Simulation summary

compound & symmetry & theory & result \\
\hline
BaCaCl₆Hg & P3̄1c & r²SCAN+rVV10 & 5p-projected electron count per Ba site in the occupied bands 6.0; occupied Ba 5p band centre relative to the VBM -10.72 eV; 5d-projected electron count per Hg site in the occupied bands 10; occupied Hg 5d band centre relative to the VBM -4.84 eV; 3p-projected electron count per Cl site in the occupied bands 5.7; occupied Cl 3p band centre relative to the VBM -1.27 eV \\
HSe₅Sr₂U & Cmc2₁ & r²SCAN+rVV10 & 6d-projected electron count per U site in the occupied bands 2.7; 5f-projected electron count per U site in the occupied bands 2.8; occupied U 5f band centre relative to the VBM -0.71 eV; 1s-projected electron count per H site in the occupied bands 0.6; occupied H 1s band centre relative to the VBM -4.49 eV; 4p-projected electron count per Se site in the occupied bands 4.7 \\
La2Pd5Ga & I4mm & DFT-r2SCAN & 4s-projected electron count per Ga site in the occupied bands 1.2; occupied Ga 4s band centre relative to E_F -7.07 eV; 4p-projected electron count per Ga site in the occupied bands 2.2; occupied Ga 4p band centre relative to E_F -2.59 eV \\
Mg24Zr5 & I-43m & DFT-r2SCAN & 4d-projected electron count per Zr site in the occupied bands 3.6; occupied Zr 4d band centre relative to E_F -1.15 eV \\
magnesium triflate & R3̄ & r²SCAN+rVV10 & 2p-projected electron count per C site in the occupied bands 1.6; occupied C 2p band centre relative to the VBM -7.55 eV; 3p-projected electron count per S site in the occupied bands 1.6; occupied S 3p band centre relative to the VBM -6.41 eV; 2p-projected electron count per O site in the occupied bands 4.9; occupied O 2p band centre relative to the VBM -2.55 eV \\
Bi₂La₂Y & P4/mbm & r²SCAN+rVV10 & 6s-projected electron count per Bi site in the occupied bands 1.6; occupied Bi 6s band centre relative to E_F -11.09 eV; 6p-projected electron count per Bi site in the occupied bands 3.6; occupied Bi 6p band centre relative to E_F -2.70 eV \\
Ba3PdIn3 & C2/m & DFT-r2SCAN & 5p-projected electron count per In site in the occupied bands 2.6; occupied In 5p band centre relative to E_F -1.45 eV \\
F₆GdV & Fm3̄m & r²SCAN+U & 2p-projected electron count per F site in the occupied bands 5.6; occupied F 2p band centre relative to the VBM -4.69 eV \\
Er(OH)2Cl & P21/m & r²SCAN+rVV10 & 3p-projected electron count per Cl site in the occupied bands 5.5; occupied Cl 3p band centre relative to the VBM -1.47 eV \\
KVO2(SO4)·3H2O & P21 & DFT-r2SCAN & 3p-projected electron count per K site in the occupied bands 6.0; occupied K 3p band centre relative to the VBM -10.41 eV; 3d-projected electron count per V site in the occupied bands 2.9; occupied V 3d band centre relative to the VBM -2.65 eV; 1s-projected electron count per H site in the occupied bands 0.4; occupied H 1s band centre relative to the VBM -6.40 eV \\
As₄HfMgSc₂ & P2/m & DFT-r2SCAN & 3d-projected electron count per Sc site in the occupied bands 1.8; 5d-projected electron count per Hf site in the occupied bands 2.8; 4s-projected electron count per As site in the occupied bands 1.6; occupied As 4s band centre relative to E_F -10.79 eV; 4p-projected electron count per As site in the occupied bands 4.2; occupied As 4p band centre relative to E_F -2.70 eV \\
C25H28O4 & P1 & r²SCAN+rVV10 & 2p-projected electron count per C site in the occupied bands 2.8; occupied C 2p band centre relative to the VBM -4.66 eV; 1s-projected electron count per H site in the occupied bands 0.7; occupied H 1s band centre relative to the VBM -4.75 eV; 2p-projected electron count per O site in the occupied bands 4.5; occupied O 2p band centre relative to the VBM -3.89 eV \\
CrMg₁₄O₁₆Zn & Pmmm & r²SCAN+U & 3d-projected electron count per Zn site in the occupied bands 9.9; occupied Zn 3d band centre relative to the VBM -8.02 eV; 3d-projected electron count per Cr site in the occupied bands 4.5; occupied Cr 3d band centre relative to the VBM -2.94 eV; 2p-projected electron count per O site in the occupied bands 5.5; occupied O 2p band centre relative to the VBM -5.95 eV \\
Ge₁₂Ni₃Y₄ & Pmm2 & DFT-r2SCAN & 4d-projected electron count per Y site in the occupied bands 2.2; occupied Y 4d band centre relative to E_F -2.84 eV; 3d-projected electron count per Ni site in the occupied bands 8.9; occupied Ni 3d band centre relative to E_F -2.57 eV; 4s-projected electron count per Ge site in the occupied bands 1.4; occupied Ge 4s band centre relative to E_F -8.95 eV \\
CsFH₂Sr & P4/mmm & DFT-r2SCAN & 5p-projected electron count per Cs site in the occupied bands 6.0; occupied Cs 5p band centre relative to the VBM -7.88 eV; 1s-projected electron count per H site in the occupied bands 1.6; occupied H 1s band centre relative to the VBM -0.72 eV; 2p-projected electron count per F site in the occupied bands 5.8; occupied F 2p band centre relative to the VBM -3.66 eV \\
GaIn₃Sr₂Zn₄ & P4̄m2 & DFT-r2SCAN & 3d-projected electron count per Zn site in the occupied bands 10; occupied Zn 3d band centre relative to E_F -7.45 eV; 5s-projected electron count per In site in the occupied bands 1.5; occupied In 5s band centre relative to E_F -5.61 eV; 5p-projected electron count per In site in the occupied bands 3.1; occupied In 5p band centre relative to E_F -2.25 eV \\